Computed values

[r2SCAN] Hf₄ZrCu (P4/mmm): R at λ = 450 nm = 50 %, R at λ = 550 nm = 53 %, R at λ = 633 nm = 61 %, R at λ = 650 nm = 61 %